With DFT-PBE, we obtain for Hf3 N4 (space group Cmmm) a D_calc of 10.65 g/cm3, a formation energy with respect to competing phases of 177 meV atom⁻¹, an E_coh of 7.17 eV atom⁻¹ and an electronic density of states at the Fermi level N(E_F) of 0.21 per eV per atom. Experimentally, Hf3 N4 (cubic (c-Hf3 N4), I-43d) has a density of 13.06 g/cm³. With r2SCAN+U, we obtain for Cs2InCrCl6 (space group Fm-3m) a D_calc of 3.55 g/cm3 and a formation energy with respect to competing phases of 25 meV atom⁻¹. With DFT-r2SCAN, we obtain for Ba(IO3)2·H2O (space group C2/c) a D_calc of 4.66 g/cm3, a formation energy with respect to competing phases of 0 meV atom⁻¹ and an E_coh of 3.54 eV atom⁻¹. Experiment gives it a density of 4.657 g/cm³ (monoclinic, 291 K). With rev-vdW-DF2, we obtain for In1 Se2 Y1 (space group R3̄m) a D_calc of 5.33 g/cm3 and a formation energy with respect to competing phases of -5 meV atom⁻¹. With DFT-r2SCAN, we obtain for Si2 W1 (space group P6₃/mmc) (no spin) a D_calc of 10.25 g/cm3, an E_coh of 5.23 eV atom⁻¹ and an electronic density of states at the Fermi level N(E_F) of 0.596 per eV per atom. In experiments on Si2 W1 (I4/mmm), the density is 9.86 g/cm³. Calculations on TlHCO2 (space group Pnna) with DFT-r2SCAN yield a D_calc of 5.32 g/cm3, a formation energy with respect to competing phases of 106 meV atom⁻¹ and an E_coh of 4.49 eV atom⁻¹. With DFT-PBE, we obtain for Hf4 Na1 S8 (space group F4̄3m) a D_calc of 5.40 g/cm3, a formation energy with respect to competing phases of 29 meV atom⁻¹, an E_coh of 5.46 eV atom⁻¹ and an electronic density of states at the Fermi level N(E_F) of 0.30 per eV per atom. With DFT-r2SCAN, we obtain for Ge1 Mn2 N4 Zn1 (space group I4̄2m) a D_calc of 5.43 g/cm3, an E_coh of 4.16 eV atom⁻¹ and an electronic density of states at the Fermi level N(E_F) of 0.225 per eV per atom. Calculations on HfSe3 (space group P21/m) with r2SCAN+D4 yield a D_calc of 7.21 g/cm3 and a formation energy with respect to competing phases of -7 meV atom⁻¹. With r2SCAN+rVV10, we obtain for Br1 Ga1 S1 (space group Pnma) a D_calc of 3.83 g/cm3, a formation energy with respect to competing phases of 29 meV atom⁻¹ and an E_coh of 3.38 eV atom⁻¹. With DFT-r2SCAN, we obtain for ZrNiAs (space group Pnma) a D_calc of 8.13 g/cm3, an E_coh of 5.36 eV atom⁻¹ and an electronic density of states at the Fermi level N(E_F) of 0.44 per eV per atom. Calculations on marcasite-type RuTe2 (space group Pnnm) with r2SCAN+rVV10 yield a D_calc of 8.62 g/cm3, a formation energy with respect to competing phases of -413 meV atom⁻¹ and an E_coh of 4.31 eV atom⁻¹. Experiment gives RuTe2 (pyrite, Pa-3) a density of 9.066 g/cm³. With r2SCAN+D4, we obtain for F3 N3 O2 Zr4 (space group P1) a D_calc of 5.56 g/cm3. Calculations on Fe1 Mg1 Mn1 O6 Os1 (space group R3) with DFT-r2SCAN yield a D_calc of 6.61 g/cm3, a formation energy with respect to competing phases of 84 meV atom⁻¹ and an E_coh of 5.28 eV atom⁻¹. Calculations on Au1 B2 Pt2 (space group P6₃/mmc) (no spin) with DFT-r2SCAN yield a D_calc of 15.43 g/cm3, an E_coh of 5.29 eV atom⁻¹ and an electronic density of states at the Fermi level N(E_F) of 0.33 per eV per atom. Calculations on Ba1 Ir1 P1 (space group P2₁3) with DFT-r2SCAN yield a D_calc of 8.71 g/cm3, a formation energy with respect to competing phases of 19 meV atom⁻¹, an E_coh of 5.27 eV atom⁻¹ and an electronic density of states at the Fermi level N(E_F) of 0.28 per eV per atom.